1. potassium indium gallium sulfide (K4In3GaS8) (P1): DFT-PBEsol cell volume (16 atoms) 434.8 Å³
2. tin lead silicide (Sn4PbSi3) (R3m): DFT-PBEsol conventional cell volume (hexagonal axes, 24 atoms) 708.4 Å³
3. TiMn intermetallic (Pm-3m): DFT-r2SCAN unit cell volume (Z = 1) 27.78 Å³
4. Hg7S3Te4 (Imm2): DFT-PBEsol unit-cell volume (Z = 2) 846.0 Å³
5. calcium pyrovanadate (C2/m): MACE-MPA-0 (machine-learned potential) cell volume V 340.2 Å³, number of atoms in the cell 22, volume per atom 15.46 Å³
6. ThFe2 intermetallic (Fd-3m): DFT-r2SCAN unit cell volume 418.4 Å³, number of formula units Z 8, volume per atom 17.43 Å³
7. Be2ZnP2 (P-4m2): DFT-r2SCAN cell volume V 74.50 Å³, number of formula units Z 1
8. tetragonal perovskite Ti2LiLaO6: DFT-PBE unit cell volume 118.2 Å³, number of atoms in the cell 10, volume per atom 11.82 Å³